Task: estimate the r2SCAN meta-GGA result for GaCuNiTi (F4̄3m).
Answer: hull distance 6 meV atom⁻¹, cohesive energy E_c 4.45 eV/atom, N(E_F) 0.41 per eV per atom, bare Sommerfeld coefficient 3.84 mJ/(mol K²) and theoretical density 7.79 g/cm3

Q: What does r2SCAN meta-GGA give for La2Rh4SnSb3 (P-4m2)?
A: The hull distance is 0.0 meV atom⁻¹, the cohesive energy E_c is 4.98 eV/atom, the N(E_F) is 0.52 per eV per atom, the bare Sommerfeld coefficient is 12.3 mJ/(mol K²), the theoretical density is 8.97 g/cm3 and the formation energy E_f calculated with spin–orbit coupling (SOC) is -0.927 eV/atom.

Task: estimate the r2SCAN meta-GGA result for AuCeSi (P6̄m2).
Answer: hull distance 16 meV atom⁻¹, cohesive energy E_c 4.88 eV/atom, N(E_F) 0.67 per eV per atom, bare Sommerfeld coefficient 4.74 mJ/(mol K²) and theoretical density 8.92 g/cm3

Q: What does r2SCAN meta-GGA give for InPd₅Mn₂ (Pbam)?
A: The hull distance is 1 meV atom⁻¹, the cohesive energy E_c is 4.20 eV/atom, the N(E_F) is 0.22 per eV per atom, the bare Sommerfeld coefficient is 4.16 mJ/(mol K²) and the theoretical density is 10.14 g/cm3.

Q: What does r2SCAN meta-GGA give for Ni₁₆Mn₆P₇ (Fm3̄m)?
A: The hull distance is 0.0 meV atom⁻¹, the N(E_F) is 0.22 per eV per atom, the bare Sommerfeld coefficient is 15.1 mJ/(mol K²) and the theoretical density is 7.59 g/cm3.

Task: estimate the r2SCAN meta-GGA result for SnCa₂N₂ (Cmce).
Answer: hull distance 0.0 meV atom⁻¹, cohesive energy E_c 4.23 eV/atom, N(E_F) 0.04 per eV per atom, bare Sommerfeld coefficient 0.50 mJ/(mol K²), theoretical density 4.40 g/cm3 and formation energy E_f calculated with spin–orbit coupling (SOC) -0.823 eV/atom

Q: What does r2SCAN meta-GGA give for CaFeIrC2 (Cm)?
A: The hull distance is 395 meV atom⁻¹, the cohesive energy E_c is 5.67 eV/atom, the N(E_F) is 0.23 per eV per atom, the bare Sommerfeld coefficient is 2.65 mJ/(mol K²), the theoretical density is 7.69 g/cm3 and the formation energy E_f calculated with spin–orbit coupling (SOC) is 0.155 eV/atom.

Q: What does r2SCAN meta-GGA give for AuNi₂La₆ (Immm)?
A: The hull distance is 15 meV atom⁻¹, the cohesive energy E_c is 4.37 eV/atom, the N(E_F) is 0.84 per eV per atom, the bare Sommerfeld coefficient is 17.73 mJ/(mol K²), the theoretical density is 7.42 g/cm3 and the formation energy E_f calculated with spin–orbit coupling (SOC) is -0.343 eV/atom.

Task: estimate the r2SCAN meta-GGA result for InAgCa (Pnma).
Answer: hull distance 0.0 meV atom⁻¹, cohesive energy E_c 2.91 eV/atom, N(E_F) 0.37 per eV per atom, bare Sommerfeld coefficient 2.61 mJ/(mol K²) and theoretical density 5.93 g/cm3

Task: estimate the r2SCAN meta-GGA result for NbY₂C₂ (C2/c).
Answer: hull distance 0.0 meV atom⁻¹, cohesive energy E_c 6.52 eV/atom, N(E_F) 0.41 per eV per atom, bare Sommerfeld coefficient 4.85 mJ/(mol K²) and theoretical density 5.60 g/cm3

Task: estimate the r2SCAN meta-GGA result for ZnRh₂Ge (Fm3̄m).
Answer: hull distance 49 meV atom⁻¹, cohesive energy E_c 4.58 eV/atom, N(E_F) 0.35 per eV per atom, bare Sommerfeld coefficient 3.24 mJ/(mol K²) and theoretical density 10.6 g/cm3

Q: What does r2SCAN meta-GGA give for HfTi2NiPd3As4 (Pm)?
A: The hull distance is 18 meV atom⁻¹, the cohesive energy E_c is 4.79 eV/atom, the N(E_F) is 0.14 per eV per atom, the bare Sommerfeld coefficient is 3.7 mJ/(mol K²), the theoretical density is 8.66 g/cm3 and the formation energy E_f calculated with spin–orbit coupling (SOC) is -0.777 eV/atom.

Task: estimate the r²SCAN+rVV10 result for Mg₅LaSb₄ (P3̄m1).
Answer: hull distance 2 meV atom⁻¹, cohesive energy E_c 3.12 eV/atom, N(E_F) 0.25 per eV per atom, bare Sommerfeld coefficient 5.8 mJ/(mol K²), theoretical density 4.53 g/cm3 and formation energy E_f calculated with spin–orbit coupling (SOC) -0.671 eV/atom

Q: What does r2SCAN meta-GGA give for Al₃Ti₄Hf₂C₃ (C2/c)?
A: The hull distance is 0.0 meV atom⁻¹, the cohesive energy E_c is 6.23 eV/atom, the N(E_F) is 0.35 per eV per atom, the bare Sommerfeld coefficient is 9.8 mJ/(mol K²), the theoretical density is 6.35 g/cm3 and the formation energy E_f calculated with spin–orbit coupling (SOC) is -0.803 eV/atom.

Task: estimate the r²SCAN+U result for AlMnMg₃₀O₃₂ (P4/mmm).
Answer: hull distance 54 meV atom⁻¹, N(E_F) 0.02 per eV per atom, bare Sommerfeld coefficient 3.2 mJ/(mol K²) and theoretical density 3.68 g/cm3

Q: What does r2SCAN meta-GGA give for Zr₃Mg₃Sc (P6₃/m)?
A: The hull distance is 75 meV atom⁻¹, the cohesive energy E_c is 3.71 eV/atom, the N(E_F) is 0.83 per eV per atom, the bare Sommerfeld coefficient is 13.65 mJ/(mol K²) and the theoretical density is 4.07 g/cm3.